Q: What does r²SCAN give for Ni5Si (space group Cmmm, no. 65)?
A: The rms displacement along one axis at 0 K (Ni) is 0.039 Å and the rms displacement along one axis at 0 K (Si) is 0.048 Å.